Computed values

When InB4O7 (#31) is calculated with r2SCAN meta-GGA, the square root of the per-axis mean-square displacement (MSD) of In at 298 K is 0.088 Å, the square root of the per-axis mean-square displacement (MSD) of B at 298 K is 0.060 Å and the square root of the per-axis mean-square displacement (MSD) of O at 298 K is 0.065 Å. When TiRuIrAl (F-43m) is calculated with r2SCAN meta-GGA, the square root of the per-axis mean-square displacement (MSD) of Ti at 298 K is 0.055 Å, the square root of the per-axis mean-square displacement (MSD) of Ru at 298 K is 0.050 Å, the square root of the per-axis mean-square displacement (MSD) of Ir at 298 K is 0.050 Å and the square root of the per-axis mean-square displacement (MSD) of Al at 298 K is 0.062 Å. When Ga6Ta10N (#162) is calculated with r2SCAN meta-GGA, the square root of the per-axis mean-square displacement (MSD) of Ta at 298 K is 0.059 Å, the square root of the per-axis mean-square displacement (MSD) of Ga at 298 K is 0.065 Å and the square root of the per-axis mean-square displacement (MSD) of N at 298 K is 0.067 Å. We ran r2SCAN meta-GGA on BaBiPtO6 (P312) and found that its square root of the per-axis mean-square displacement (MSD) of Ba at 298 K is 0.106 Å, its square root of the per-axis mean-square displacement (MSD) of Bi at 298 K is 0.090 Å, its square root of the per-axis mean-square displacement (MSD) of Pt at 298 K is 0.084 Å and its square root of the per-axis mean-square displacement (MSD) of O at 298 K is 0.114 Å. When AlTi3 (#194) is calculated with r2SCAN meta-GGA, the square root of the per-axis mean-square displacement (MSD) of Ti at 298 K is 0.070 Å and the square root of the per-axis mean-square displacement (MSD) of Al at 298 K is 0.072 Å. We ran r2SCAN meta-GGA on Cr4MnCoS8 (#216) and found that its square root of the per-axis mean-square displacement (MSD) of Co at 298 K is 0.081 Å, its square root of the per-axis mean-square displacement (MSD) of Mn at 298 K is 0.087 Å, its square root of the per-axis mean-square displacement (MSD) of Cr at 298 K is 0.074 Å and its square root of the per-axis mean-square displacement (MSD) of S at 298 K is 0.079 Å. We ran r2SCAN+U on Al3FeZn2O8 (#166) and found that its square root of the per-axis mean-square displacement (MSD) of Zn at 298 K is 0.066 Å, its square root of the per-axis mean-square displacement (MSD) of Fe at 298 K is 0.061 Å, its square root of the per-axis mean-square displacement (MSD) of Al at 298 K is 0.059 Å and its square root of the per-axis mean-square displacement (MSD) of O at 298 K is 0.063 Å. When SnMn3N antiperovskite is calculated with r2SCAN meta-GGA, the square root of the per-axis mean-square displacement (MSD) of Mn at 298 K is 0.081 Å, the square root of the per-axis mean-square displacement (MSD) of Sn at 298 K is 0.073 Å and the square root of the per-axis mean-square displacement (MSD) of N at 298 K is 0.075 Å. When In2GeS (#122) is calculated with r2SCAN+rVV10, the square root of the per-axis mean-square displacement (MSD) of In at 298 K is 0.123 Å, the square root of the per-axis mean-square displacement (MSD) of Ge at 298 K is 0.119 Å and the square root of the per-axis mean-square displacement (MSD) of S at 298 K is 0.110 Å. When Mo2O3 (#167) is calculated with r2SCAN+U, the square root of the per-axis mean-square displacement (MSD) of Mo at 298 K is 0.059 Å and the square root of the per-axis mean-square displacement (MSD) of O at 298 K is 0.073 Å. When Ba2SiS4 (#62) is calculated with r2SCAN+rVV10, the square root of the per-axis mean-square displacement (MSD) of Ba at 298 K is 0.129 Å, the square root of the per-axis mean-square displacement (MSD) of Si at 298 K is 0.095 Å and the square root of the per-axis mean-square displacement (MSD) of S at 298 K is 0.130 Å. We ran r2SCAN meta-GGA on CdCu2SiS4 (#121) and found that its square root of the per-axis mean-square displacement (MSD) of Cu at 298 K is 0.126 Å, its square root of the per-axis mean-square displacement (MSD) of Cd at 298 K is 0.120 Å, its square root of the per-axis mean-square displacement (MSD) of Si at 298 K is 0.084 Å and its square root of the per-axis mean-square displacement (MSD) of S at 298 K is 0.095 Å. When FeLiSi2O6 clinopyroxene (#14) is calculated with r2SCAN+U, the square root of the per-axis mean-square displacement (MSD) of Li at 298 K is 0.122 Å, the square root of the per-axis mean-square displacement (MSD) of Fe at 298 K is 0.067 Å, the square root of the per-axis mean-square displacement (MSD) of Si at 298 K is 0.064 Å and the square root of the per-axis mean-square displacement (MSD) of O at 298 K is 0.084 Å. When BaCaMgP2 (Cmc21) is calculated with r2SCAN+rVV10, the square root of the per-axis mean-square displacement (MSD) of Ba at 298 K is 0.107 Å, the square root of the per-axis mean-square displacement (MSD) of Ca at 298 K is 0.098 Å, the square root of the per-axis mean-square displacement (MSD) of Mg at 298 K is 0.097 Å and the square root of the per-axis mean-square displacement (MSD) of P at 298 K is 0.093 Å. When BeSrF4 (#14) is calculated with r2SCAN meta-GGA, the square root of the per-axis mean-square displacement (MSD) of Sr at 298 K is 0.097 Å, the square root of the per-axis mean-square displacement (MSD) of Be at 298 K is 0.098 Å and the square root of the per-axis mean-square displacement (MSD) of F at 298 K is 0.124 Å. We ran r2SCAN meta-GGA on BeAs2 (P21/c) and found that its square root of the per-axis mean-square displacement (MSD) of Be at 298 K is 0.090 Å and its square root of the per-axis mean-square displacement (MSD) of As at 298 K is 0.077 Å.